| formula | symmetry | functional | volume [Å³/atom] |
|---|---|---|---|
| Si2CSn | Fmm2 | PBEsol | 19 |